DFT results

DFT-r2SCAN predicts that C14 Laves phase Ru₂Zr has a phonon energy below which half of the resistivity at 77 K lies of 13 meV.
DFT-r2SCAN predicts that Au2HfIn (Fm-3m) has a phonon energy below which half of the resistivity at 77 K lies of 5.8 meV.
DFT-r2SCAN gives NZnZr₂ (Cmcm) a phonon energy below which half of the resistivity at 77 K lies of 12 meV.